First-principles data

1. La3Au4Al2 [C2/m]: r²SCAN C46 -17.4 GPa
2. SnO [Pmn21], copper interstitial defect, in the growth limit that most favours this defect: r²SCAN+rVV10 with HSE06 band edges (remark: further charges may be stable) formation energy E_f of the defect with charge 0 for a Fermi level at the top of the valence band 1.90 eV